DFT results

crystal, symmetry, theory, result
Mg2Pb3S5, R-3m, optB86b-vdW, "volume of the conventional unit cell (hexagonal axes, 30 atoms) 681.6 Å³"
HgTaS2 (mercury tantalum sulfide), P6_3/mmc, DFT-r2SCAN, cell volume V (8 atoms) 180.6 Å³